First-principles data

At the rev-vdW-DF2 level, GaBr3Cl6 (R32) shows a conventional cell volume (hexagonal axes) of 953.4 Å³, a number of atoms in the cell of 30 and a volume per atom of 31.78 Å³.
According to r²SCAN, inverse Heusler CoFe2Ge has a conventional cell volume (Z = 4) of 184.0 Å³.
According to SevenNet-l3i5 (machine-learned potential), BAlN2 (P-4m2) has a conventional cell volume of 32.77 Å³ and a number of formula units Z of 1.
At the r²SCAN level, GaVO4 (Cmcm) shows a conventional cell volume of 274.8 Å³, a number of formula units Z of 4 and a volume per atom of 11.45 Å³.
According to PBE+D3(BJ), GaInO2 (R3m) has a conventional cell volume (hexagonal axes) of 187.4 Å³ and a number of formula units Z of 3.
At the SevenNet-l3i5 (machine-learned potential) level, rhombohedral Cr2Se3 shows a conventional cell volume (hexagonal axes) of 616.8 Å³ and a number of atoms in the cell of 30.
At the PET-OMAD-S (machine-learned potential) level, SnLi2MgTe4 (I-4) shows a conventional cell volume of 514.2 Å³ and a number of atoms in the cell of 16.
At the r2SCAN0 level, GaAlSrB2O7 (R3) shows a conventional cell volume (hexagonal axes, Z = 3) of 507.0 Å³.
At the LDA level, Ti3NbSi2Ge2 (Pmmm) shows a conventional cell volume of 118.8 Å³ and a number of formula units Z of 1.
At the GGA-PBEsol level, α-Ga2O3 (R-3c) shows a conventional cell volume (hexagonal axes) of 291.2 Å³ and a number of formula units Z of 6.
At the SevenNet-0 (machine-learned potential) level, Ti4Ni3PtGe4 (P-43m) shows a conventional cell volume (12 atoms) of 191.2 Å³ and a volume per atom of 15.93 Å³.
According to r²SCAN, Ni6NaO12 (P-31m) has a conventional cell volume (Z = 1) of 214.5 Å³ and a volume per atom of 11.29 Å³.